{"compound": "TaNb2Tc3", "space_group": "P4/mmm", "method": "r²SCAN", "density of states at the Fermi level with spin-orbit coupling [per eV per atom]": 0.26}
{"compound": "Zn5AuPd", "space_group": "P4/mmm, #123", "method": "r²SCAN", "hyperbolic spectral bandwidth Δ(ħω) [eV]": 0.00, "mean interband ε″ (800–2500 nm)": 38}
{"compound": "Ta2FeCa2O8", "space_group": "C2/c, #15", "method": "r²SCAN+U", "shear elastic modulus [GPa]": 43.2, "Young's modulus [GPa]": 114, "transverse contraction ratio": 0.32, "volumetric mass density [g/cm3]": 6.42, "modulus of hydrostatic compression [GPa]": 101, "universal anisotropic index": 1.3}
{"compound": "Cs2SiTe2Se", "space_group": "C2/m, #12", "method": "r²SCAN+rVV10", "electron mass in a direction 20° away from the perpendicular to the b–c plane [m₀]": 0.86, "electron mass parallel to the b-axis [m₀]": 1.7, "effective mass of electrons at an angle of 20° to the crystallographic c axis [m₀]": 2.3}